Calculated properties

Compound & Symmetry & Method & Result \\
\hline
W4S7Se & Cm & HSE06+D3(BJ) & cell volume V 408.9 Å³; number of formula units Z 2; volume per atom 17.04 Å³ \\
cubic diamond (carbon) & - & SCC-DFTB+LJ (tight binding) & unit cell volume 45.96 Å³; number of atoms in the cell 8; volume per atom 5.745 Å³ \\
1T-titanium diselenide & - & PBE+D3(BJ) & unit-cell volume 61.56 Å³; number of formula units Z 1; volume per atom 20.52 Å³ \\
LaCoNiAs2 & P4/nmm & MACE-MPA-0 (machine-learned potential) & unit cell volume 169.1 Å³; number of atoms in the cell 10 \\
GaBNP & P3m1 & PBE & volume of the conventional unit cell (Z = 1) 48.12 Å³ \\
Na6H2ClF3 & Cm & r²SCAN & unit cell volume (Z = 2) 344.8 Å³ \\
NaCrTe2 & R-3m & PBE & cell volume (hexagonal axes, 12 atoms) 319.4 Å³ \\
La2Ba2CuO6 & I4/mmm & vdW-DF-C09 & unit cell volume 366.3 Å³; number of atoms in the cell 22 \\
SnPb2SSe2 & P-3m1 & PET-OMAD-S (machine-learned potential) & unit cell volume 161.0 Å³; number of atoms in the cell 6 \\
ordered Cs0.5K0.5HS & Pm & r²SCAN & unit-cell volume 166.4 Å³; number of atoms in the cell 6 \\
Sc6In3PN2 & C2/m & PBEsol & cell volume V 435.6 Å³; number of formula units Z 2; volume per atom 18.15 Å³ \\
CaPt3Si & I4mm & PBEsol & volume of the unit cell (10 atoms) 174.7 Å³; volume per atom 17.47 Å³ \\
ordered Rb2S0.5Se0.5 & R-3m & HSE06 & volume of the unit cell (hexagonal axes, 18 atoms) 746.4 Å³ \\
Rb2CeSm2Se6 & C2/m & r2SCAN+rVV10 & unit cell volume 742.9 Å³; number of formula units Z 2 \\
indium phosphide & P63/mmc & PET-OMat-S (machine-learned potential) & unit cell volume (4 atoms) 86.58 Å³ \\
LaScNi2Ge2 & P-3m1 & r²SCAN & cell volume 108.7 Å³; number of atoms in the cell 6 \\
NbW & Cmmm & PET-MAD-S 1.6 (machine-learned potential) & cell volume (4 atoms) 67.67 Å³; volume per atom 16.92 Å³ \\
Mg2Cd2SnSiO8 & Imm2 & SevenNet-0 (machine-learned potential) & cell volume V 339.1 Å³; number of formula units Z 2 \\
KHF & C2/m & rev-vdW-DF2 & volume of the unit cell (Z = 4) 217.5 Å³ \\
La3Ni7Au2 & R-3m & r²SCAN & unit cell volume (hexagonal axes) 594.4 Å³; number of atoms in the cell 36; volume per atom 16.51 Å³ \\
Ir2Rh2Cu & Cm & PBEsol & cell volume V 133.6 Å³; number of formula units Z 2 \\
ScHfZr6 & Amm2 & r²SCAN & unit cell volume (Z = 2) 374.0 Å³ \\
Ta4Mo2Ga3C3 & C2/c & r²SCAN & unit-cell volume (Z = 4) 666.2 Å³ \\
Ti3Ni2 & P4/mmm & r²SCAN & cell volume V 140.9 Å³; number of formula units Z 2; volume per atom 14.09 Å³ \\
Ta3NbV & C2/m & r²SCAN & volume of the unit cell (20 atoms) 342.5 Å³ \\
PtCoNi2Ge2 & P4mm & r²SCAN & volume of the unit cell 76.77 Å³; number of atoms in the cell 6 \\
WMo6 & C2/m & EAM (force field) & unit cell volume 219.8 Å³; number of formula units Z 2 \\
KAg2PS4 & I-42m & PBEsol & volume of the unit cell 351.2 Å³; number of formula units Z 2 \\
Na2BaPtO4 & I-4m2 & PBEsol & unit cell volume (Z = 2) 240.3 Å³ \\
Li2TiTeO6 & R-3 & r²SCAN & unit cell volume (hexagonal axes) 642.6 Å³; number of formula units Z 6 \\
Pt2CuAl3 & P-3m1 & PBEsol & unit cell volume (Z = 1) 83.24 Å³; volume per atom 13.87 Å³ \\
Al2BSb3 & P3m1 & PET-OMAD-S (machine-learned potential) & unit cell volume 151.2 Å³; number of formula units Z 1 \\